Simulation summary

- ordered ScPt2In0.5Al0.5 (space group P4/mmm): GGA-PBE modulus of rigidity 26.2 GPa, tensile modulus 74 GPa